Calculated properties

Calculations on Ti<sub>6</sub>NbIr<sub>5</sub> (Immm) with r²SCAN yield a total DOS at the Fermi energy calculated with SOC of 0.45 per eV per atom and an atomisation energy per atom including spin-orbit effects of 6.38 eV/atom.

Calculations on Y3Ga2Sn3 (Cmcm) with r²SCAN yield a total DOS at the Fermi energy calculated with SOC of 0.29 per eV per atom.

With r²SCAN, we obtain for Pd7ZnP2Te2 (I4/mmm) a total DOS at the Fermi energy calculated with SOC of 0.38 per eV per atom.

With r2SCAN+rVV10, we obtain for La4TeSeS2 (P2/m) a total DOS at the Fermi energy calculated with SOC of 0.37 per eV per atom.

Calculations on Ta<sub>4</sub>RuC<sub>2</sub> (Cmcm) with r²SCAN yield a total DOS at the Fermi energy calculated with SOC of 0.42 per eV per atom and an atomisation energy per atom including spin-orbit effects of 7.91 eV/atom.

With r²SCAN, we obtain for HfZrCu (P4/mmm) a total DOS at the Fermi energy calculated with SOC of 0.48 per eV per atom and an atomisation energy per atom including spin-orbit effects of 5.31 eV/atom.

With r²SCAN, we obtain for PbTi4S8 (R-3m) a total DOS at the Fermi energy calculated with SOC of 0.49 per eV per atom.

Calculations on YbB<sub>2</sub>C (P4<sub>2</sub>/mbc) with r²SCAN yield a total DOS at the Fermi energy calculated with SOC of 0.70 per eV per atom.

Calculations on SrCaY2Te4 (P2/m) with r2SCAN+rVV10 yield a total DOS at the Fermi energy calculated with SOC of 0.44 per eV per atom.

With r²SCAN, we obtain for Hf<sub>4</sub>Co<sub>3</sub>Cu (Pmm2) a total DOS at the Fermi energy calculated with SOC of 0.66 per eV per atom and an atomisation energy per atom including spin-orbit effects of 5.50 eV/atom.

With r²SCAN, we obtain for MnCu<sub>2</sub>Au<sub>2</sub> (C2/m) a total DOS at the Fermi energy calculated with SOC of 0.30 per eV per atom.

Calculations on Ca<sub>2</sub>Zn<sub>5</sub>Sn (Cmcm) with r²SCAN yield a total DOS at the Fermi energy calculated with SOC of 0.49 per eV per atom.

Calculations on Hf2GaAl (P21/m) with r²SCAN yield a total DOS at the Fermi energy calculated with SOC of 0.52 per eV per atom.

With r²SCAN, we obtain for LaAu4Sn6 (I-42m) a total DOS at the Fermi energy calculated with SOC of 0.42 per eV per atom.

Calculations on neodymium diantimonide (NdSb<sub>2</sub>) (Cmce) with r2SCAN+rVV10 yield a total DOS at the Fermi energy calculated with SOC of 0.22 per eV per atom.

Calculations on HfMn2Ga4 (I4/mmm) with r²SCAN yield a total DOS at the Fermi energy calculated with SOC of 0.37 per eV per atom.

Calculations on Hf<sub>6</sub>NiRu<sub>5</sub> (Immm) with r²SCAN yield a total DOS at the Fermi energy calculated with SOC of 0.23 per eV per atom and an atomisation energy per atom including spin-orbit effects of 6.70 eV/atom.